Simulation summary

Calculations on LuMnInSe3 (space group Cmcm) with r2SCAN+rVV10 yield a net moment of 0.00 μB/formula unit.
Calculations on Na4Ag2SnCl8 (space group I4/mmm) with r2SCAN+rVV10 yield a magnetic moment of 0.00 μB per formula unit.
With r2SCAN, we obtain for Nb2NiS4 (space group Pnnm) a total spin moment of 0.00 μB per formula unit.
With PBEsol, we obtain for SrMoF6 (space group I4/m) (remark: other calculations of this phase find no net moment) a total spin moment of 2.0 μB per formula unit.
With SCAN+rVV10, we obtain for FeN2 (space group Pnnm, No. 58) (remark: doubtful: it relaxed to a cell whose proportions differ from the given one's by over 8%; other calculations of this phase find no net moment) a magnetic moment per formula unit of 1.79 μB.
With r2SCAN, we obtain for GdRu2 (space group P63/mmc, No. 194) a total spin moment of 6.25 μB/formula unit.
Calculations on SnSi3S8 (space group C2, No. 5) with r2SCAN+rVV10 yield a magnetic moment of 0.00 μB/formula unit.
With r2SCAN+rVV10, we obtain for NbVS3 (space group P-1, No. 2) a total magnetic moment of 0.00 μB/formula unit.